Simulation summary

Q: What does DFT (r2SCAN) give for Ba<sub>4</sub>Hg<sub>2</sub>BiAsSb<sub>2</sub> in #6?
A: The calculated band gap is 0.15 eV.

Task: estimate the DFT (r2SCAN) result for PtAgAu in #12.
Answer: calculated band gap 0.00 eV

Task: estimate the hybrid DFT (HSE06) result for lanthanum tantalate (LaTaO<sub>4</sub>) in #15.
Answer: calculated band gap 5.69 eV

Task: estimate the DFT (PBEsol) result for Mn<sub>2</sub>ZnAs<sub>2</sub> in #164.
Answer: calculated band gap 0.00 eV